Calculated properties

With DFT-r2SCAN, we obtain for La4NiRh [P21/m, no. 11] a La 5d electron count per atom (filled states) of 2.2, a DOS-weighted average of E − EF over occupied La 5d states of -1.58 eV, a La 4f electron count per atom (filled states) of 0.2, a DOS-weighted average of E − EF over occupied La 4f states of -1.57 eV, a Ni 3d electron count per atom (filled states) of 8.8 and a DOS-weighted average of E − EF over occupied Ni 3d states of -1.98 eV.

Calculations on Ca2InP3Pt7 [I-4m2, no. 119] with DFT-r2SCAN yield an ε″ (interband, 0.5 eV) of 36, an ε″ (interband, 0.75 eV) of 31, an ε″ (interband, 1 eV) of 34, an ε″ (interband, 1.25 eV) of 36, an ε″ (interband, 1.5 eV) of 35 and an ε″ (interband, 2 eV) of 21.

With r2SCAN with spin–orbit coupling, we obtain for C3Lu4S3Sc2 [C2/c, no. 15] a spin-orbit-induced spin splitting in the valence band of 0.00 meV, a k-linear spin-splitting coefficient of the valence band of 0.00 eV Å, a spin-orbit-induced spin splitting in the conduction band of 0.00 meV and a CB spin-splitting coefficient α of 0.00 eV Å.

Calculations on Sr2CaO3 [Fddd] (at 300 K) with DFT-r2SCAN yield a cubic anharmonic force as a percentage of the harmonic force at classical thermal displacements of 15 and a four-phonon percentage of the total scattering rate of heat-carrying phonons of 6.

With DFT-r2SCAN, we obtain for CrIr2Pd [R-3m, no. 166] an average spin moment per Cr atom including induced moments of 1.63 Bohr magnetons.

Calculations on CsSb2S4 [P-1] with r2SCAN+rVV10 yield a stiffness matrix element C44 of 21.3 GPa, a stiffness matrix element C55 of 13.9 GPa, a stiffness matrix element C66 of 14.1 GPa, a stiffness matrix element C14 of 2.1 GPa, a stiffness matrix element C15 of 1.7 GPa and a stiffness matrix element C16 of 8.4 GPa.

Calculations on AlCuNa2P2 [Ibam, no. 72] with DFT-r2SCAN yield an energy above hull (E_hull) of 0.0 meV/atom, an E_coh of 3.32 eV per atom and a mass density of 3.06 g/cm^3.

Calculations on MgScHf [P4/nmm] with r2SCAN+rVV10 yield a V/N of 23 Å³/atom.

With DFT-r2SCAN, we obtain for MgTa2O6 (magnesium tantalate) [Pmn21, no. 31] a hole mass along the b-axis of 3.9 m₀, an effective hole mass parallel to a of 3.9 m₀ and a hole effective mass along the c axis of 4.7 m₀.

With r2SCAN with spin–orbit coupling, we obtain for p-type transport in Li8N2Te [I41md, no. 109] a Seebeck coefficient (1e+18 cm⁻³ doping, 300 K) of 629 μV K⁻¹, a Seebeck coefficient (1e+19 cm⁻³ doping, 300 K) of 432 μV K⁻¹, a Seebeck coefficient (1e+20 cm⁻³ doping, 300 K) of 244 μV K⁻¹ and a Seebeck coefficient (1e+21 cm⁻³ doping, 300 K) of 103 μV K⁻¹.

With r2SCAN with HSE06 band edges, we obtain for Pd3Sn/β-Ga2O3 (100) (remark: this method failed its lab check) an n-type barrier height of 0.50 eV and a p-type barrier height of 3.69 eV.

Calculations on FeH6N2O4P [Pnma, no. 62] with r2SCAN+U yield a mean Bader charge on iron atoms of 1.99 e, a mean Bader charge on phosphorus atoms of 3.88 e, a mean Bader charge on oxygen atoms of -1.52 e, a mean Bader charge on nitrogen atoms of -1.20 e and a mean Bader charge on hydrogen atoms of 0.44 e.